Calculated properties

| Crystal | Space group | Theory | Result |
|---|---|---|---|
| rhombohedral K$_{2}$LiNiCl$_{6}$ | R$\bar{3}$m | r2SCAN+U | V$_{zz}$ at the Li nucleus 0.01 ×10²¹ V/m² |
| Gd2Ni3Si5 | Ibam | r²SCAN | V$_{zz}$ at the Gd nucleus 5.52 ×10²¹ V/m²; electric field gradient asymmetry η at the gadolinium nucleus 0.72; magnitude of the Gd quadrupole coupling constant 170 MHz; position of the highest-frequency peak in the gadolinium NQR spectrum 92.0 MHz |
| Cs2HPO3 | Pnma | r²SCAN | V$_{zz}$ at the H nucleus 1.54 ×10²¹ V/m²; electric field gradient asymmetry η at the hydrogen nucleus 0.01; magnitude of the H quadrupole coupling constant 0.107 MHz; position of the highest-frequency peak in the hydrogen NQR spectrum 0.080 MHz; V$_{zz}$ at the P nucleus 2.85 ×10²¹ V/m²; electric field gradient asymmetry η at the phosphorus nucleus 0.08 |
| Na5FeCl8 | Cmmm | r2SCAN+U+rVV10 | V$_{zz}$ at the Fe nucleus 2.26 ×10²¹ V/m²; electric field gradient asymmetry η at the iron nucleus 0.02 |
| monoclinic CoRhSe$_{4}$ | P2$_{1}$/c | r²SCAN | V$_{zz}$ at the Co nucleus -2.42 ×10²¹ V/m²; electric field gradient asymmetry η at the cobalt nucleus 0.86; magnitude of the Co quadrupole coupling constant 24.6 MHz; position of the highest-frequency peak in the cobalt NQR spectrum 4.85 MHz; V$_{zz}$ at the Rh nucleus -4.19 ×10²¹ V/m²; electric field gradient asymmetry η at the rhodium nucleus 0.46 |
| orthorhombic Cs$_{2}$BaTlSb$_{2}$ | Pmc2$_{1}$ | r2SCAN+rVV10 | V$_{zz}$ at the Ba nucleus 6.54 ×10²¹ V/m²; electric field gradient asymmetry η at the barium nucleus 0.35; magnitude of the Ba quadrupole coupling constant 37.3 MHz; position of the highest-frequency peak in the barium NQR spectrum 19.0 MHz; V$_{zz}$ at the Tl nucleus 12.0 ×10²¹ V/m²; electric field gradient asymmetry η at the thallium nucleus 0.52 |
| Sr2RhH5 | I4mm | r²SCAN | V$_{zz}$ at the Sr nucleus -2.34 ×10²¹ V/m²; electric field gradient asymmetry η at the strontium nucleus 0.55; magnitude of the Sr quadrupole coupling constant 17.3 MHz; position of the highest-frequency peak in the strontium NQR spectrum 2.81 MHz; V$_{zz}$ at the Rh nucleus -5.46 ×10²¹ V/m²; electric field gradient asymmetry η at the rhodium nucleus 0.00 |
| tetragonal Fr$_{2}$AsCl$_{5}$ | I4mm | r2SCAN+rVV10 | V$_{zz}$ at the Fr nucleus 7.97 ×10²¹ V/m²; electric field gradient asymmetry η at the francium nucleus 0.35; V$_{zz}$ at the As nucleus -7.97 ×10²¹ V/m²; electric field gradient asymmetry η at the arsenic nucleus 0.00; magnitude of the As quadrupole coupling constant 59.9 MHz; position of the highest-frequency peak in the arsenic NQR spectrum 30.0 MHz |
| YNbSi | P4/nmm | r²SCAN | V$_{zz}$ at the Y nucleus -3.89 ×10²¹ V/m²; electric field gradient asymmetry η at the yttrium nucleus 0.00; V$_{zz}$ at the Nb nucleus 0.37 ×10²¹ V/m²; electric field gradient asymmetry η at the niobium nucleus 0.00; magnitude of the Nb quadrupole coupling constant 2.84 MHz; position of the highest-frequency peak in the niobium NQR spectrum 0.474 MHz |
| Ba2Cu(PO4)2 | C2/m | r2SCAN+U | V$_{zz}$ at the Ba nucleus -5.58 ×10²¹ V/m²; electric field gradient asymmetry η at the barium nucleus 0.47; magnitude of the Ba quadrupole coupling constant 31.8 MHz; position of the highest-frequency peak in the barium NQR spectrum 16.5 MHz; V$_{zz}$ at the Cu nucleus -8.80 ×10²¹ V/m²; electric field gradient asymmetry η at the copper nucleus 0.06 |
| Ba2NiCu3Si2 | P3m1 | r²SCAN | V$_{zz}$ at the Ni nucleus 4.83 ×10²¹ V/m²; electric field gradient asymmetry η at the nickel nucleus 0.00; magnitude of the Ni quadrupole coupling constant 18.9 MHz; position of the highest-frequency peak in the nickel NQR spectrum 9.45 MHz |
| tetragonal CaFe$_{4}$Al$_{8}$ | I4/mmm | r²SCAN | V$_{zz}$ at the Ca nucleus 1.93 ×10²¹ V/m²; electric field gradient asymmetry η at the calcium nucleus 0.00; magnitude of the Ca quadrupole coupling constant 1.91 MHz; position of the highest-frequency peak in the calcium NQR spectrum 0.408 MHz; V$_{zz}$ at the Fe nucleus -2.80 ×10²¹ V/m²; electric field gradient asymmetry η at the iron nucleus 0.41 |
| orthorhombic Cu$_{5}$GaGe | Cmcm | r²SCAN | V$_{zz}$ at the Ga nucleus 10.8 ×10²¹ V/m²; electric field gradient asymmetry η at the gallium nucleus 0.44; magnitude of the Ga quadrupole coupling constant 44.6 MHz; position of the highest-frequency peak in the gallium NQR spectrum 23.0 MHz; V$_{zz}$ at the Ge nucleus 5.20 ×10²¹ V/m²; electric field gradient asymmetry η at the germanium nucleus 0.42 |
| monoclinic Y$_{4}$RhSb | P2$_{1}$/m | r²SCAN | V$_{zz}$ at the Rh nucleus 14.6 ×10²¹ V/m²; electric field gradient asymmetry η at the rhodium nucleus 0.85; V$_{zz}$ at the Sb nucleus -8.33 ×10²¹ V/m²; electric field gradient asymmetry η at the antimony nucleus 0.09; magnitude of the Sb quadrupole coupling constant 109 MHz; position of the highest-frequency peak in the antimony NQR spectrum 32.8 MHz |
| monoclinic Nb$_{2}$RhPt$_{6}$ | C2/m | r²SCAN | V$_{zz}$ at the Nb nucleus 1.86 ×10²¹ V/m²; electric field gradient asymmetry η at the niobium nucleus 0.88; magnitude of the Nb quadrupole coupling constant 14.4 MHz; position of the highest-frequency peak in the niobium NQR spectrum 2.24 MHz; V$_{zz}$ at the Rh nucleus -7.12 ×10²¹ V/m²; electric field gradient asymmetry η at the rhodium nucleus 0.24 |
| tetragonal Sr$_{2}$Ag$_{4}$GaSn$_{3}$ | P$\bar{4}$m2 | r²SCAN | V$_{zz}$ at the Sr nucleus 2.27 ×10²¹ V/m²; electric field gradient asymmetry η at the strontium nucleus 0.25; magnitude of the Sr quadrupole coupling constant 16.7 MHz; position of the highest-frequency peak in the strontium NQR spectrum 2.77 MHz; V$_{zz}$ at the Ga nucleus -4.25 ×10²¹ V/m²; electric field gradient asymmetry η at the gallium nucleus 0.00 |
| tetragonal LaMgIn$_{6}$ | P4/mmm | r²SCAN | V$_{zz}$ at the La nucleus -0.91 ×10²¹ V/m²; electric field gradient asymmetry η at the lanthanum nucleus 0.00; magnitude of the La quadrupole coupling constant 4.52 MHz; position of the highest-frequency peak in the lanthanum NQR spectrum 0.969 MHz; V$_{zz}$ at the Mg nucleus -0.70 ×10²¹ V/m²; electric field gradient asymmetry η at the magnesium nucleus 0.00 |
| orthorhombic K$_{2}$[B(OH)$_{3}$](C$_{2}$O$_{4}$) | Pnma | r2SCAN+rVV10 | V$_{zz}$ at the K nucleus -1.15 ×10²¹ V/m²; electric field gradient asymmetry η at the potassium nucleus 0.86; magnitude of the K quadrupole coupling constant 1.68 MHz; position of the highest-frequency peak in the potassium NQR spectrum 0.940 MHz; V$_{zz}$ at the B nucleus 2.53 ×10²¹ V/m²; electric field gradient asymmetry η at the boron nucleus 0.21 |
| trigonal MoMnInC | P$\bar{3}$m1 | r²SCAN | V$_{zz}$ at the Mo nucleus 0.71 ×10²¹ V/m²; electric field gradient asymmetry η at the molybdenum nucleus 0.00; magnitude of the Mo quadrupole coupling constant 0.380 MHz; position of the highest-frequency peak in the molybdenum NQR spectrum 0.114 MHz; V$_{zz}$ at the Mn nucleus 0.22 ×10²¹ V/m²; electric field gradient asymmetry η at the manganese nucleus 0.00 |
| monoclinic LiAcSnSe$_{3}$ | P2$_{1}$/m | r2SCAN+rVV10 | V$_{zz}$ at the Sn nucleus -8.19 ×10²¹ V/m²; electric field gradient asymmetry η at the tin nucleus 0.07 |
| C12H8N2O4S | C2/c | r2SCAN+rVV10 | V$_{zz}$ at the N nucleus -2.40 ×10²¹ V/m²; electric field gradient asymmetry η at the nitrogen nucleus 0.24; magnitude of the N quadrupole coupling constant 1.18 MHz; position of the highest-frequency peak in the nitrogen NQR spectrum 0.960 MHz; V$_{zz}$ at the S nucleus -21.9 ×10²¹ V/m²; electric field gradient asymmetry η at the sulfur nucleus 0.85 |
| Co2Te5 | C2/c | r²SCAN | V$_{zz}$ at the Co nucleus -1.48 ×10²¹ V/m²; electric field gradient asymmetry η at the cobalt nucleus 0.64; magnitude of the Co quadrupole coupling constant 15.0 MHz; position of the highest-frequency peak in the cobalt NQR spectrum 3.07 MHz |
| KYPo2 | R-3m, #166 | r2SCAN+rVV10 | V$_{zz}$ at the K nucleus -0.76 ×10²¹ V/m²; electric field gradient asymmetry η at the potassium nucleus 0.00; magnitude of the K quadrupole coupling constant 1.10 MHz; position of the highest-frequency peak in the potassium NQR spectrum 0.551 MHz; V$_{zz}$ at the Y nucleus -0.189 ×10²¹ V/m²; electric field gradient asymmetry η at the yttrium nucleus 0.00 |
| LaScCu2 | P4/mmm, #123 | r²SCAN | V$_{zz}$ at the La nucleus -17.1 ×10²¹ V/m²; electric field gradient asymmetry η at the lanthanum nucleus 0.00; magnitude of the La quadrupole coupling constant 85.3 MHz; position of the highest-frequency peak in the lanthanum NQR spectrum 18.3 MHz; V$_{zz}$ at the Sc nucleus 2.53 ×10²¹ V/m²; electric field gradient asymmetry η at the scandium nucleus 0.00 |
| tetragonal RuPt$_{6}$Zn | P4/mmm | r²SCAN | V$_{zz}$ at the Ru nucleus 1.05 ×10²¹ V/m²; electric field gradient asymmetry η at the ruthenium nucleus 0.00; magnitude of the Ru quadrupole coupling constant 11.7 MHz; position of the highest-frequency peak in the ruthenium NQR spectrum 3.50 MHz; V$_{zz}$ at the Zn nucleus 0.11 ×10²¹ V/m²; electric field gradient asymmetry η at the zinc nucleus 0.00 |
| hexagonal BaSrGa$_{2}$Ge$_{2}$ | P6$_{3}$/mmc | r²SCAN | V$_{zz}$ at the Ba nucleus -1.15 ×10²¹ V/m²; electric field gradient asymmetry η at the barium nucleus 0.00; magnitude of the Ba quadrupole coupling constant 6.56 MHz; position of the highest-frequency peak in the barium NQR spectrum 3.28 MHz; V$_{zz}$ at the Sr nucleus 2.65 ×10²¹ V/m²; electric field gradient asymmetry η at the strontium nucleus 0.00 |
| La2MnSnO6 | R-3 | r2SCAN+U | V$_{zz}$ at the La nucleus 17.7 ×10²¹ V/m²; electric field gradient asymmetry η at the lanthanum nucleus 0.00; magnitude of the La quadrupole coupling constant 88.4 MHz; position of the highest-frequency peak in the lanthanum NQR spectrum 18.9 MHz; V$_{zz}$ at the Mn nucleus 2.00 ×10²¹ V/m²; electric field gradient asymmetry η at the manganese nucleus 0.01 |
| hexagonal K$_{3}$MgIr$_{2}$O$_{9}$ | P6$_{3}$/mmc | r²SCAN | V$_{zz}$ at the Mg nucleus 0.59 ×10²¹ V/m²; electric field gradient asymmetry η at the magnesium nucleus 0.26; magnitude of the Mg quadrupole coupling constant 2.83 MHz; position of the highest-frequency peak in the magnesium NQR spectrum 0.837 MHz |
| trigonal Ca$_{3}$Ni$_{2}$Cu$_{2}$P$_{4}$ | P$\bar{3}$m1 | r²SCAN | V$_{zz}$ at the Ni nucleus 4.15 ×10²¹ V/m²; electric field gradient asymmetry η at the nickel nucleus 0.00; magnitude of the Ni quadrupole coupling constant 16.3 MHz; position of the highest-frequency peak in the nickel NQR spectrum 8.13 MHz; V$_{zz}$ at the Cu nucleus 10.2 ×10²¹ V/m²; electric field gradient asymmetry η at the copper nucleus 0.00 |
| monoclinic AgInF$_{4}$ | C2/c | r²SCAN | V$_{zz}$ at the Ag nucleus -3.70 ×10²¹ V/m²; electric field gradient asymmetry η at the silver nucleus 0.93; V$_{zz}$ at the In nucleus 9.90 ×10²¹ V/m²; electric field gradient asymmetry η at the indium nucleus 0.64; magnitude of the In quadrupole coupling constant 185 MHz; position of the highest-frequency peak in the indium NQR spectrum 29.8 MHz |
| trigonal TlAgTeBr$_{6}$ | P312 | r2SCAN+rVV10 | V$_{zz}$ at the Tl nucleus -0.93 ×10²¹ V/m²; electric field gradient asymmetry η at the thallium nucleus 0.00; V$_{zz}$ at the Ag nucleus 0.72 ×10²¹ V/m²; electric field gradient asymmetry η at the silver nucleus 0.00; V$_{zz}$ at the Te nucleus 0.36 ×10²¹ V/m²; electric field gradient asymmetry η at the tellurium nucleus 0.00 |
| monoclinic C$_{6}$H$_{7}$IO$_{3}$ | P2$_{1}$ | r2SCAN+rVV10 | V$_{zz}$ at the I nucleus 109 ×10²¹ V/m²; electric field gradient asymmetry η at the iodine nucleus 0.19; magnitude of the I quadrupole coupling constant 1808 MHz; position of the highest-frequency peak in the iodine NQR spectrum 539 MHz |